Simulation summary

Formula & Symmetry & Functional & Result \\
\hline
tetragonal CuBeGaSe3 & I-42d & r²SCAN+rVV10 & unit cell volume (48 atoms) 958.1 Å³ \\
NaMgAsO4 & I-4 & DFT (r2SCAN) & unit cell volume 211.3 Å³; number of formula units Z 2 \\
orthorhombic Ba2Sr2ZnCd & Amm2 & DFT (r2SCAN) & unit cell volume 506.7 Å³; number of formula units Z 2 \\
triclinic Li6Nb5WOF35 & P1 & r²SCAN+rVV10 & unit cell volume (48 atoms) 558.2 Å³ \\